Computed values

crystal; space group; case; experimental value; functional; remark; result
non-crystalline SiN (atomic ratio Si:N = 42.9:57.1); -; Ru interstitial, mean over sites; -; HSE06; "this method failed its lab check in oxides; a learned potential made the glass"; "E(2+/+) - E_VBM 1.14 eV; E_CBM - E(2+/+) 3.07 eV; E(+/0) - E_VBM 2.03 eV; E_CBM - E(+/0) 2.18 eV"
WTeS on TeO2; -; -; -; r2SCAN+rVV10; -; "interlayer adhesion energy 16.4 meV/Å^2; interlayer distance 3.06 angstrom; interface dipole 0.0815 eV"
barium calcium zinc phosphide BaCaZnP2; Cmc21, No. 36; at 600 K; -; r2SCAN+rVV10; -; "third- to second-order force ratio F_3/F_2 in percent at classical thermal displacements 25; percentage of the inverse lifetime of heat-carrying phonons due to four-phonon collisions 11; percentage contribution of tunneling to thermal conductivity 12"
54R-ZnS; -; -; -; r2SCAN+SOC; -; "spin-orbit-induced spin splitting in the valence band 0.00 meV; spin splitting of the conduction band 0.00 meV"
Ti4W; R-3m; -; -; r²SCAN; -; frequency of the lowest Γ-point optical mode (negative values denote imaginary frequencies) 41.40 1/cm
potassium platinum sulfide K2PtS2; Immm, No. 71; -; -; r²SCAN; -; "mean on-site interatomic force constant (IFC) for K 34 N/m; mean on-site interatomic force constant (IFC) for Pt 221 N/m; mean on-site interatomic force constant (IFC) for S 131 N/m"
InAgSTe; R3m, No. 160; -; -; HSE06; -; average DOS within approximately ±0.4 eV of the Fermi level 0.203 states/eV per atom
Ca-Pd-Al compound Ca2Pd2Al; Immm, No. 71; -; -; r²SCAN; -; "Bader partial charge averaged over Ca sites 1.36 e; Bader partial charge averaged over Pd sites -1.83 e; Bader partial charge averaged over Al sites 0.94 e"
HfIrPtNi; Pmmm; on the lattice of TiIrPtNi; -; HSE06; -; "average DOS within approximately ±0.2 eV of the Fermi level 0.176 states/eV per atom; spin polarization near the Fermi level -50.37 %; largest local spin magnetic moment μ_spin 0.740 Bohr magnetons"
cesium samarium manganese selenide CsSmMnSe3; Cmcm, No. 63; (0 1 1) face, Mn termination above Se, from the bulk band edges; -; HSE06; 4f levels left out; conduction band minimum below the vacuum level 2.6 eV
barium nickel antimonide BaNi2Sb2; C2/m, No. 12; -; -; r²SCAN; -; average volume per atom 23 Å³/atom
pyrite-type MnSe2; Pa-3; -; formation enthalpy = -180.5 kJ/mol, or -0.62359 eV/atom (298 K); LAK; -; formation enthalpy -0.6 eV atom⁻¹
Y-Sc-Ir compound YScIr; Pnma, No. 62; -; -; r²SCAN; -; "reflectance at a wavelength of 450 nm 48 %; reflectance at a wavelength of 550 nm 43 %; reflectance at a wavelength of 633 nm 47 %; reflectance at a wavelength of 650 nm 48 %"
hafnium zirconium phosphide Hf2ZrP; Cmcm, No. 63; -; -; r²SCAN; -; "V_zz(Hf) -3.88 ×10²¹ V/m²; EFG asymmetry parameter η at the Hf site 0.50; modulus of the hafnium nuclear quadrupole coupling e²Qq/h 316 MHz; highest ν_NQR(Hf) 66.0 MHz; V_zz(Zr) 6.97 ×10²¹ V/m²; EFG asymmetry parameter η at the Zr site 0.94"
La3C3Cl2; P21/c, No. 14; -; -; r²SCAN; -; (ρλ)_max (worst transport axis) 632 ×10⁻¹⁶ Ω m²
thallium palladium chloride Tl2PdCl4; P4/mmm, No. 123; at 300 K; -; r2SCAN+rVV10; -; "frequency below which phonons contribute 50% of κ_L 22 1/cm; frequency below which phonons contribute 90% of κ_L 70 1/cm"
Zn(0001)–single-layer MoTe2 interface; -; -; -; r2SCAN+rVV10 with HSE06 band edges; this method failed a lab check: a barrier's change between two contacts, against spectra; "n-type Schottky barrier height 0.471 eV; p-type Schottky barrier height 0.905 eV"
SrCu2B2O6; I4/mcm, No. 140; -; -; r²SCAN; has imaginary modes; "frequency of the most unstable phonon mode -25 1/cm; largest phonon frequency in the Brillouin zone 1430 1/cm; maximum ω_LO(Γ) 1408 1/cm"
non-crystalline Ta0.73Ti0.17Si0.1O2.37; -; -; -; r2SCAN+rVV10; a learned potential made the glass; "Cahill–Pohl κ_min at 300 K 0.83 W m⁻¹ K⁻¹; high-temperature minimum thermal conductivity (Cahill model) 0.91 W m⁻¹ K⁻¹; longitudinal sound velocity v_l 4.39 km/s; shear sound velocity 2.42 km/s"
NbRh2Pd; R-3m; -; -; r²SCAN; -; "volumetric mass density 11.41 g cm⁻³; energy relative to competing phases 6 meV/atom; E_coh 5.88 eV atom⁻¹; DOS at the Fermi level 0.72 per eV per atom"
scandium cobalt silicide ScCo2Si2; I4/mmm, No. 139; -; -; r²SCAN; -; average DOS within approximately ±0.4 eV of the Fermi level 0.458 states/eV per atom
Ba2RhP; Amm2; -; -; r2SCAN+rVV10; -; "volume-normalised absorption cross-section of a small spherical particle in water over 400–700 nm 17 μm²/μm³; volume-normalised absorption cross-section of a small spherical particle in water over 700–1350 nm 3.4 μm²/μm³"
HfSiO4; I41/amd, No. 141; N interstitial, in the growth that favours it most; -; r2SCAN with HSE06 band edges; -; "charge-state -2 formation energy (E_F at the VB maximum) 15.04 eV; charge-state -3 formation energy (E_F at the VB maximum) 19.01 eV"
Sr3Si9B36C; R3m; -; -; r²SCAN; -; "shear elastic modulus 161 GPa; elastic modulus (E) 364 GPa"